Computed values

AgAuPd2Zn in Cmcm, #63 by SG4 => unit cell volume (20 atoms) 301.5 Å³, volume per atom 15.07 Å³
AsCdGePSn in P1, #1 by r2SCAN => unit cell volume (10 atoms) 260.7 Å³
FeSe in P4/nmm by rev-vdW-DF2 (remark: doubtful) => volume of the conventional unit cell (Z = 2) 72.61 Å³
O12RuY6 in R-3, #148 by optPBE-vdW => unit-cell volume (hexagonal axes) 782.0 Å³, number of atoms in the cell 57
Pb5SiSn6 in P1, #1 by PW91 => cell volume V 462.5 Å³, number of atoms in the cell 12
As2O2Se3Sr2 in C2/m, #12 by r2SCAN => volume of the conventional unit cell (Z = 2) 401.1 Å³
SrSc2TiO6 in R3 by LDA => unit cell volume (hexagonal axes, 30 atoms) 355.3 Å³
Cs2H5Ni in P4/mmm, #123 by PBEsol => cell volume V (8 atoms) 146.7 Å³
Co3Mn5 in P4/mmm, #123 by r2SCAN => volume of the conventional unit cell 98.00 Å³, number of atoms in the cell 8
MnMo in Cmmm, #65 by PBE => unit cell volume (Z = 2) 54.85 Å³
scheelite GeHfO4 by MACE-MPA-0+D3(BJ) (machine-learned potential) => conventional cell volume 249.4 Å³, number of atoms in the cell 24, volume per atom 10.39 Å³
ordered Mg0.75Cd0.25O in P-43m, #215 by PBEsol => cell volume V (8 atoms) 103.2 Å³
Sr2ZrTiO6 in Fm-3m by PBEsol => volume of the conventional unit cell 515.0 Å³, number of formula units Z 4
F5Ta in I4/m, #87 by LDA => conventional cell volume (12 atoms) 149.7 Å³, volume per atom 12.48 Å³
ordered Sc0.5In0.5N in C2/m, #12 by PBEsol => volume of the unit cell (16 atoms) 190.0 Å³
Cu2RuSc3 in P4/mmm, #123 by PBEsol => unit cell volume (6 atoms) 98.13 Å³
Al2As5Ga4Sb in P3m1, #156 by r²SCAN+rVV10 => unit-cell volume 282.5 Å³, number of atoms in the cell 12
AgMo in Cmmm, #65 by PET-OMAD-S (machine-learned potential) => cell volume (4 atoms) 62.91 Å³, volume per atom 15.73 Å³
Au4Ba2Cd2CuZn in C222, #21 by r2SCAN => unit cell volume (Z = 2) 481.2 Å³, volume per atom 24.06 Å³
FeSc4Br4F in P42/nnm by r²SCAN+U => unit cell volume (Z = 8) 1904 Å³
Y4CNS2 in P2/m by r2SCAN => volume of the unit cell (Z = 1) 146.6 Å³
BiNbO6Sn2 in P4/mmm, #123 by PBEsol => cell volume V (Z = 1) 147.4 Å³
Al in Fm-3m by BLYP => unit cell volume 69.60 Å³, number of atoms in the cell 4
L10 TiHg in P4/mmm by PBEsol => unit cell volume 35.80 Å³, number of formula units Z 1